Calculated properties

Calculations on Ca₂Au₁₅In₂ in R-3m, no. 166 with r²SCAN yield an energy above the hull (EAH) of 44 meV per atom, an E_coh per atom of 3.47 eV/atom, a DOS at the Fermi level of 0.37 per eV per atom, a bare electronic specific heat coefficient γ of 16.3 mJ/(mol K²), a mass density of 14.21 g cm⁻³ and a formation enthalpy with spin-orbit coupling of -0.305 eV/atom.

With r²SCAN, we obtain for Ti2Ta4C3As3 in C2/c an energy above the hull (EAH) of 0.0 meV per atom, an E_coh per atom of 6.90 eV/atom, a DOS at the Fermi level of 0.22 per eV per atom, a bare electronic specific heat coefficient γ of 6.2 mJ/(mol K²), a mass density of 10.8 g cm⁻³ and a formation enthalpy with spin-orbit coupling of -0.843 eV/atom.

With r²SCAN, we obtain for Ni₅Si₃ in P6₃/mcm, no. 193 an energy above the hull (EAH) of 38 meV per atom, an E_coh per atom of 5.14 eV/atom, a DOS at the Fermi level of 0.38 per eV per atom, a bare electronic specific heat coefficient γ of 7.12 mJ/(mol K²) and a mass density of 7.05 g cm⁻³.

Calculations on Sc₆Fe₂Ru in Immm, no. 71 with r²SCAN yield an energy above the hull (EAH) of 85 meV per atom, an E_coh per atom of 4.56 eV/atom, a DOS at the Fermi level of 0.67 per eV per atom, a bare electronic specific heat coefficient γ of 14.22 mJ/(mol K²) and a mass density of 4.58 g cm⁻³.

With r²SCAN, we obtain for Ta6Fe5Ni in Immm an energy above the hull (EAH) of 86 meV per atom, an E_coh per atom of 6.36 eV/atom, a DOS at the Fermi level of 0.64 per eV per atom, a bare electronic specific heat coefficient γ of 18.1 mJ/(mol K²), a mass density of 13.69 g cm⁻³ and a formation enthalpy with spin-orbit coupling of -0.059 eV/atom.

Calculations on CaMg₄Ag in Pmma, no. 51 with r²SCAN yield an energy above the hull (EAH) of 18 meV per atom, an E_coh per atom of 2.10 eV/atom, a DOS at the Fermi level of 0.44 per eV per atom, a bare electronic specific heat coefficient γ of 6.18 mJ/(mol K²) and a mass density of 2.77 g cm⁻³.

Calculations on HfTiB₃ in Cmcm, no. 63 with r²SCAN yield an energy above the hull (EAH) of 7 meV per atom, an E_coh per atom of 6.92 eV/atom, a DOS at the Fermi level of 0.24 per eV per atom, a bare electronic specific heat coefficient γ of 2.85 mJ/(mol K²), a mass density of 8.43 g cm⁻³ and a formation enthalpy with spin-orbit coupling of -0.992 eV/atom.

With r²SCAN, we obtain for WFe₁₄Si in Cmmm, no. 65 an energy above the hull (EAH) of 57 meV per atom, an E_coh per atom of 4.88 eV/atom, a DOS at the Fermi level of 0.58 per eV per atom, a bare electronic specific heat coefficient γ of 22.1 mJ/(mol K²), a mass density of 8.71 g cm⁻³ and a formation enthalpy with spin-orbit coupling of -0.009 eV/atom.

Calculations on In₄CrCl₇ in C2/m, no. 12 with r²SCAN+U+rVV10 yield an energy above the hull (EAH) of 49 meV per atom, a DOS at the Fermi level of 0.25 per eV per atom, a bare electronic specific heat coefficient γ of 7.1 mJ/(mol K²) and a mass density of 4.01 g cm⁻³.

With r²SCAN, we obtain for Zr₃Cu₂Al in P4/mmm, no. 123 an energy above the hull (EAH) of 69 meV per atom, an E_coh per atom of 4.98 eV/atom, a DOS at the Fermi level of 0.62 per eV per atom, a bare electronic specific heat coefficient γ of 8.76 mJ/(mol K²) and a mass density of 6.61 g cm⁻³.

With r²SCAN, we obtain for YPt2Al9 in I41/amd an energy above the hull (EAH) of 133 meV per atom, an E_coh per atom of 4.55 eV/atom, a DOS at the Fermi level of 0.37 per eV per atom, a bare electronic specific heat coefficient γ of 10.3 mJ/(mol K²), a mass density of 6.00 g cm⁻³ and a formation enthalpy with spin-orbit coupling of -0.559 eV/atom.

With r²SCAN+rVV10, we obtain for La₄GeAsI₂ in P2/m, no. 10 an energy above the hull (EAH) of 1 meV per atom, an E_coh per atom of 4.85 eV/atom, a DOS at the Fermi level of 0.49 per eV per atom, a bare electronic specific heat coefficient γ of 9.28 mJ/(mol K²), a mass density of 6.10 g cm⁻³ and a formation enthalpy with spin-orbit coupling of -1.471 eV/atom.

Calculations on Ba2PtGe in Amm2 with r²SCAN yield an energy above the hull (EAH) of 60 meV per atom, an E_coh per atom of 4.20 eV/atom, a DOS at the Fermi level of 0.42 per eV per atom, a bare electronic specific heat coefficient γ of 3.92 mJ/(mol K²), a mass density of 7.05 g cm⁻³ and a formation enthalpy with spin-orbit coupling of -0.772 eV/atom.

With r²SCAN, we obtain for Ca₂YPt₉ in R-3m, no. 166 an energy above the hull (EAH) of 21 meV per atom, an E_coh per atom of 5.83 eV/atom, a DOS at the Fermi level of 0.57 per eV per atom, a bare electronic specific heat coefficient γ of 16.2 mJ/(mol K²), a mass density of 14.55 g cm⁻³ and a formation enthalpy with spin-orbit coupling of -0.857 eV/atom.

Calculations on Tl₄MnI₇ in P2₁/m, no. 11 with r²SCAN+U+rVV10 yield an energy above the hull (EAH) of 92 meV per atom, a DOS at the Fermi level of 0.26 per eV per atom, a bare electronic specific heat coefficient γ of 7.3 mJ/(mol K²), a mass density of 5.88 g cm⁻³ and a formation enthalpy with spin-orbit coupling of -0.563 eV/atom.

With r²SCAN, we obtain for LaTiIr2Ga in I-4m2 an energy above the hull (EAH) of 29 meV per atom, an E_coh per atom of 6.01 eV/atom, a DOS at the Fermi level of 0.73 per eV per atom, a bare electronic specific heat coefficient γ of 8.55 mJ/(mol K²), a mass density of 11.02 g cm⁻³ and a formation enthalpy with spin-orbit coupling of -0.858 eV/atom.